## TiMoSe₂Te₂ (space group C2/m, No. 12)
rev-vdW-DF2 results
cell volume V (24 atoms): 566.1 Å³

## RbCaAg₂Te₄ (space group I4mm, No. 107)
r²SCAN+rVV10 results
cell volume V: 472.5 Å³
number of formula units Z: 2

## Sr3Al3N5 (space group P-1)
r2SCAN results
cell volume V (Z = 2): 322.3 Å³

## Nb₂Co₅Ir (space group I4/mmm, No. 139)
PET-OMat-S (machine-learned potential) results
cell volume V: 203.7 Å³
number of atoms in the cell: 16